First-principles data

CdMgO2 [R3m, #160], V_O, site 3a at 0 0 0.89; r2SCAN with HSE06 band edges (remark: further charges may be stable); number of unpaired electrons per defect of charge +2 0.00; number of unpaired electrons per defect of charge +1 1; number of unpaired electrons per defect of charge 0 0.00
In2SeS2 [P-3m1, #164], hole transport; r2SCAN + SOC (remark: The undoped crystal's own electrons and holes change the coefficient by 10 μV/K or more up to 10¹⁸ per cm³ at 600 K and up to 10²⁰ at 900 K, and the second set's often at heavier doping and lower temperature too. Those values, of which some even have their sign reversed, hang on the gap, and on giving electrons and holes the same relaxation time. r2SCAN usually makes a gap too narrow. HSE06 gives these bands a gap of 1.02 eV); absolute Seebeck coefficient S(T = 900 K) at doping level N = 1e+18 cm⁻³ -207 μV K⁻¹; absolute Seebeck coefficient S(T = 900 K) at doping level N = 1e+19 cm⁻³ 161 μV K⁻¹; absolute Seebeck coefficient S(T = 900 K) at doping level N = 1e+20 cm⁻³ 411 μV K⁻¹; absolute Seebeck coefficient S(T = 900 K) at doping level N = 1e+21 cm⁻³ 229 μV K⁻¹
TiSi (210)/rhombohedral Al2O3 (01-12) interface; r2SCAN+rVV10; shortest interfacial contact distance 2.09 Å; interface dipole barrier 0.93 eV
RhZnF5 [C2/c, #15], Dy_Zn; r2SCAN with HSE06 band edges (remark: further charges may be stable; 4f levels left out); (0/1+) defect level above the top of the valence band 2.04 eV; (0/1+) defect level below the bottom of the conduction band 1.19 eV
CuY3GeS7 [P6_3, #173], V_Ge; HSE06 (remark: further charges may be stable); (2-/0) defect level above the top of the valence band 1.27 eV; (2-/0) defect level below the bottom of the conduction band 1.59 eV
FeOCl [P2/c], on the lattice of FeOBr; LDA+U; maximum site-projected spin moment 3.996 μB
amorphous O45.45Si36.36N18.18, Ag_i, mean over sites; HSE06 (remark: this method missed its lab check in oxides; a learned potential made the glass; HSE06 spreads holes too much in silica); vertical transition level (-1 → 0) relative to the valence band maximum 2.13 eV; vertical charge transition level below the CBM, charge -1 to 0 3.29 eV
HfGeTe4 (010) covered by YB4 (100); r2SCAN+rVV10 with HSE06 band edges (remark: this method failed a lab check: a barrier's change between two metals on one substrate); n-type SBH 0.24 eV; p-type SBH 0.41 eV
Rb2PdF6 [Fm-3m], interstitial Rb; r2SCAN with HSE06 band edges (remark: further charges may be stable); free-to-bound emission linewidth at 300 K (hole capture in charge state 0) 0.72 eV
AmNa3I6 [C2, #5]; r2SCAN+rVV10; mean Bader atomic volume of sodium 10.0 Å³; mean Bader atomic volume of americium 22.3 Å³; mean Bader atomic volume of iodine 53.9 Å³
LiH (lithium hydride) [R3m, #160], -4.5% biaxial strain in the (0001) plane; PET-MAD-S 1.6 (machine-learned potential); strain energy 13.13 meV atom⁻¹; mean in-plane stress (negative in compression) -6.306 GPa
AlZnGd [P6_3/mmc, #194]; r2SCAN; Im ε_inter at ħω = 3 eV 13; Im ε_inter at ħω = 5 eV 8.7
GaMg2SbN4 [Pmn2_1, #31]; PET-MAD-S 1.6 (machine-learned potential); V/N 12.9 Å³ per atom
MgAs4 [P41212], C on As's site, site 8b at 0.07 0.68 0.8, in the growth that favours it most; r2SCAN with HSE06 band edges; E_form (E_F at midgap) 2.73 eV
SnPt4Si [R-3m, #166]; r2SCAN; resistivity–mean free path product along the worst axis 17.0 ×10⁻¹⁶ Ω m²
Ca2BaAs2 [P-3m1, #164], electrons as charge carriers; r2SCAN + SOC; (PF/τ)_max (300 K) 11 ×10¹⁰ W/(m K² s); (PF/τ)_max (600 K) 29 ×10¹⁰ W/(m K² s); (PF/τ)_max (900 K) 47 ×10¹⁰ W/(m K² s)
La2AuS4 [P21/c]; r2SCAN; m*_DOS (electrons) 2.1 m0; conduction band effective density of states N_c at 300 K 7.8e+19 cm⁻³; energy distance from the lowest conduction band to the next 0.00 eV; effective mass of holes 1.6 m0; effective hole mass for density of states calculations 3.7 m0; N_v at 300 K 1.8e+20 cm⁻³
ScMoF6 [Fm-3m]; HSE06; maximum absolute site-projected moment within Mo spheres 1.75 μB
TiNi4Ir [C2/m]; r2SCAN; magnetic moment 0.10 μ_B/atom
Zr2ThN [Cmmm, #65]; r2SCAN; V/N 20.6 Å³ per atom
Cd2Ru [I4/mcm, #140], on the lattice of RuSn2; PBEsol; near-Fermi-level density of states (DOS, window half-width ≈ 0.4 eV) 0.740 states/eV per atom; maximum phonon frequency at Γ (simulation cell) 250.6 1/cm; direction-averaged ω_p 4.636 eV; in-plane Drude plasma frequency 4.706 eV; intraband plasma energy for polarisation parallel to the c axis 4.492 eV; (ρλ)_avg over directions 10.98 10⁻¹⁶ Ω m²
Bi2LaO4At [P4/mmm, #123]; r2SCAN; E_form -2.00 eV atom⁻¹
Rb2TeI6 (rubidium hexaiodotellurate(IV)) [Fm-3m, #225]; rVV10; E_form -0.76 eV atom⁻¹
PtLaSr2O6 [P2_1/c, #14], (010)-oriented surface, outermost layer O, subsurface O and Sr; r2SCAN; electron work function 5.09 eV